First-principles data

## BeZnSe2 (space group P-4m2, no. 115)
r²SCAN results
E − E(Pmn21): 6.40 meV atom⁻¹